DFT results

With r2SCAN meta-GGA, we obtain for K2AcIO6 (Fm-3m) an E_above_hull of 0.0 meV per atom, a cohesive energy of 4.19 eV atom⁻¹, a crystal density of 5.44 g cm⁻³ and a heat of formation with spin-orbit effects included of -1.828 eV atom⁻¹.
With r2SCAN with HSE06 band edges, we obtain for the Cd₃Bi/amorphous silica interface (remark: a learned potential made the glass; doubtful) a Schottky barrier Φ_p of 5.306 eV.
Calculations on tetragonal MnNaCs₂F₆ (I4/mmm) with r2SCAN+U yield a shear modulus of 21.2 GPa, an elastic modulus (E) of 54.2 GPa, a Poisson ratio (ν) of 0.28, a crystal density of 4.57 g cm⁻³, a B of 40.5 GPa and an A^U of 0.42.
Calculations on the (100) surface of Mn4RhCo3 (I4/mmm) (4.0 Å film) with r2SCAN+rVV10 yield a WF of 3.99 eV.
Calculations on cubic Al₅Sc₃O₁₂ (Ia3̄d) with Boltzmann equation in r2SCAN yield a max-to-min anisotropy ratio of the phonon thermal conductivity at 300 K from r²SCAN BTE calculations of 1.00, a mean fractional phonon linewidth at T = 300 K from r²SCAN Boltzmann transport calculations of 2.58 % and a Tr(κ_L)/3 (r2SCAN, T = 300 K) of 5.1 W/(m·K).
With r2SCAN meta-GGA, we obtain for orthorhombic Fe₃Ru₃Ti₂HfGe₃ (Imm2) a formation energy from the elements of -0.45 eV atom⁻¹.
Calculations on a (201̄) slab of monoclinic Y₃LaO₆ (C2) (YO₃-terminated, with 2 La beneath, from the bulk band edges) with r2SCAN meta-GGA yield an E_vac − E_CBM of 0.44 eV.
Calculations on barium hexafluorotitanate (112̄0) on top of gallium(II) sulfide (0001) with r2SCAN+rVV10 yield a work of separation W_sep of 0.194 J/m², a minimum atom–atom distance between film and substrate of 2.98 Å and an interface dipole (ID) of 0.0216 eV.
Calculations on orthorhombic ZnLi₂GeO₄ (Pmn2₁) with r2SCAN shifted to the HSE06 gap yield a photon energy hν at the 1 per micron onset of direct absorption of 5.06 eV, a computed E_onset − E_g of 0.01 eV, a photon energy hν at the 10 per micron onset of direct absorption of 5.56 eV, a direct absorption coefficient at 589 nm of 0.00 per μm and an ideal solar cell efficiency for a 0.5 μm thick absorber with direct absorption only of 0.0 %.
With r2SCAN meta-GGA, we obtain for hexagonal Ru₂Ba₅O₉Br₂ (P6₃/mmc) (calculated at 300 K) a wavenumber below which vibrational modes carry 50% of the heat current of 42 1/cm and a wavenumber below which vibrational modes carry 90% of the heat current of 292 1/cm.
Calculations on trigonal MgBa₂TeO₆ (P3̄m1) with HSE06 hybrid DFT yield a computed smallest direct gap of 4.54 eV.
With r2SCAN with HSE06 band edges, we obtain for C on P's site in chalcopyrite Ga2AsP (I-42d) (in the growth that favours it most) a formation energy at the VBM for charge state 0 of 2.15 eV and a formation energy at the VBM for charge state -1 of 2.18 eV.
Calculations on monoclinic Pd₂Ni₂Ti₂ZrAs₄ (Pm) with r2SCAN meta-GGA yield an elastic constant C46 of 1.0 GPa.
Calculations on tetragonal RuMoTi (P4/nmm) with HSE12s yield a computed VBM–CBM gap of 0.00 eV.
With r2SCAN+rVV10, we obtain for BaAgSb(0001) on top of hexagonal boron nitride (0001) a work of separation W_sep of 0.32 J/m², a minimum atom–atom distance between film and substrate of 3.19 Å and an interface dipole (ID) of 0.04 eV.
Calculations on electrons in rhombohedral HfLa₂SrO₆ (R3) with HSE06 + SOC yield a max. power factor/τ (T = 300 K) of 3.6 ×10¹⁰ W/(m K² s), a max. power factor/τ (T = 600 K) of 11 ×10¹⁰ W/(m K² s) and a max. power factor/τ (T = 900 K) of 20 ×10¹⁰ W/(m K² s).